Computed values

Crystal; Symmetry; Case; Theory; Remark; Cleavage energy Ecl [J m⁻²]
HfTaSe4; P2/m; sheet, 2 layers; PBE+D3(BJ); -; 0.55
alpha-SnO; P4/nmm; sheet, 1 layer; PBE+D3(BJ); -; 0.55
monoclinic ordered Zr₀.₅Ti₀.₅SeTe; Pm, monoclinic; freestanding sheet, 3 layers thick; PBE+D3(BJ); -; 0.55
Pt3S2Se4; C2/m; sheet, 2 layers; PBE+D3(BJ); -; 0.65
SnMoS2Se2; Pm; sheet, 1 layer; r²SCAN+rVV10; -; 0.37
monoclinic ordered MoS₀.₂₅Se₀.₂₅Te₁.₅; Pm, monoclinic; freestanding sheet, 2 layers thick; PBE+D3(BJ); -; 0.58
hexagonal SnSSe; P6₃mc, hexagonal; freestanding sheet, 2 layers thick; PBE+D3(BJ); -; 0.36
PbBrI; R3m; sheet, 3 layers; r²SCAN+rVV10; -; 0.18
rhombohedral Bi₂SSeTe; R3m, rhombohedral; freestanding sheet, 2 layers thick; PET-OMat-S+D3(BJ) (machine-learned potential); -; 0.36
trigonal ordered PtSSe₀.₅Te₀.₅; P3m1, trigonal; freestanding sheet, layer number N = 1; PBE+D3(BJ); -; 0.77
monoclinic ordered Hf₀.₆Zr₀.₄S₂; C2/m, monoclinic; freestanding sheet, 2 layers thick; r²SCAN+D3(BJ); -; 0.35
BiSbSeTe2; R3m; sheet, 3 layers; PBE+D3(BJ); -; 0.45
monoclinic ordered In₀.₅Ga₀.₅Se₀.₇₅Te₀.₂₅; Pm, monoclinic; freestanding sheet, layer number N = 1; PBEsol+D3(BJ); -; 0.49
monoclinic ordered W₀.₅Mo₀.₅Se₂; Cc, monoclinic; freestanding sheet, 2 layers thick; SevenNet-l3i5+D3(BJ) (machine-learned potential); -; 0.58
GeSSe; P3m1; sheet, 2 layers; PET-OMat-S+D3(BJ) (machine-learned potential); -; 0.34
rhombohedral BiInSe₃ (bismuth indium selenide); R3m, rhombohedral; freestanding sheet, 2 layers thick; PET-MAD-S 1.6+D3(BJ) (machine-learned potential); -; 0.39
NbWSe4; C2/m; sheet, 1 layer; PBE+D3(BJ); -; 0.61
molybdenum trioxide-II; P2₁/m, monoclinic; freestanding sheet, layer number N = 1; r²SCAN+rVV10; -; 0.41
trigonal Sn₃SiGeC₃; P3m1, trigonal; freestanding sheet, 2 layers thick; rev-vdW-DF2; -; 0.53
rhombohedral YInSSe₂; R3m, rhombohedral; freestanding sheet, layer number N = 1; PBE+D3(BJ); -; 0.34
monoclinic BiSbTe₃; P2/m, monoclinic; freestanding sheet, layer number N = 1; PBE+D3; doubtful; 0.38
monoclinic Bi₃SbTe₆; Cm, monoclinic; freestanding sheet, 2 layers thick; PBE+D3(BJ); -; 0.46
monoclinic BiSb₃Se₆; Cm, monoclinic; freestanding sheet, layer number N = 1; MACE-MPA-0+D3(BJ) (machine-learned potential); -; 0.35
β-indium monoselenide; -; freestanding sheet, 3 layers thick; PBE+D3(BJ); -; 0.30
LaYGeI2; R3m; sheet, 1 layer; PBE+D3(BJ); -; 0.25
MoPI; P63mc; sheet, 4 layers; PBE+D3(BJ); -; 1.34
rhombohedral AgBiAsCl; R3m, rhombohedral; freestanding sheet, layer number N = 1; PBE+D3(BJ); -; 0.80
monoclinic HfPtSSe₃; Cm, monoclinic; freestanding sheet, layer number N = 1; PBE+D3(BJ); -; 0.49
orthorhombic MoReS₄ (molybdenum rhenium sulfide); Pmma, orthorhombic; freestanding sheet, 3 layers thick; rev-vdW-DF2; -; 0.55
rhombohedral arsenic; -; freestanding sheet, 2 layers thick; MACE-MPA-0+D3(BJ) (machine-learned potential); -; 0.73
monoclinic Sb₄Ga₂Se₆Te₃; Cm, monoclinic; freestanding sheet, 2 layers thick; PBE+D3(BJ); -; 0.45
tetragonal LiOH (lithium hydroxide); P4/nmm, tetragonal; freestanding sheet, 3 layers thick; r²SCAN+D3(BJ); -; 0.46